Simulation summary

According to DFT (PBEsol), Ag3HgMg2 (space group P-3m1, no. 164) has a volume of the unit cell (Z = 1) of 107.0 Å³.

According to DFT (r2SCAN), LiTi (space group P4/nmm, no. 129) has a volume of the unit cell of 74.04 Å³ and a number of formula units Z of 2.

At the hybrid DFT (HSE06) level, Ag2Cu4In2Pd (space group C2/m, no. 12) (remark: doubtful: it relaxed to a cell whose proportions differ from the given one's by over 8%) shows a volume of the unit cell (18 atoms) of 282.4 Å³ and a volume per atom of 15.69 Å³.

At the DFT-LDA level, Hg3SSeTe (space group Imm2) shows a volume of the unit cell of 344.7 Å³ and a number of atoms in the cell of 12.

According to r²SCAN+rVV10, HfRaS3 (space group Pm-3m, no. 221) has a volume of the unit cell (Z = 1) of 125.2 Å³.

At the rVV10 level, B2 AuMn (space group Pm-3m) (remark: not the ground state) shows a volume of the unit cell of 33.69 Å³ and a number of atoms in the cell of 2.

According to SevenNet-0 (machine-learned potential), CuLa2Ni4Si3 (space group P-4m2, no. 115) has a volume of the unit cell (Z = 1) of 161.9 Å³.

At the DFT (PBEsol) level, hexagonal NiSb shows a volume of the unit cell (Z = 2) of 67.34 Å³.

According to SevenNet-l3i5 (machine-learned potential), Hf2Si (space group I4/mcm, no. 140) has a volume of the unit cell of 224.8 Å³, a number of formula units Z of 4 and a volume per atom of 18.73 Å³.

At the DFT (PBEsol) level, orthorhombic CaCl2 (space group Pnnm, no. 58) shows a volume of the unit cell of 164.2 Å³, a number of atoms in the cell of 6 and a volume per atom of 27.36 Å³.

According to HISS, In5AgS8 (space group F-43m) has a volume of the unit cell (56 atoms) of 1263 Å³.

At the rVV10 level, NbSnSSe3 (space group P3m1) shows a volume of the unit cell (Z = 1) of 142.0 Å³.